Calculated properties

| Crystal | Space group | Functional | Result |
|---|---|---|---|
| caesium tungstate | No. 164 | DFT-r2SCAN | unit cell volume 335.7 Å³; number of atoms in the cell 14 |
| AlKSTe | No. 25 | DFT-PBE | volume of the conventional unit cell (4 atoms) 131.5 Å³ |
| lisiguangite (BiCuPtS3) | - | DFT-HSE06 | unit cell volume 493.2 Å³; number of atoms in the cell 24; volume per atom 20.55 Å³ |
| B2BeIr2Y | No. 65 | DFT-r2SCAN | volume of the conventional unit cell (12 atoms) 144.0 Å³; volume per atom 12.00 Å³ |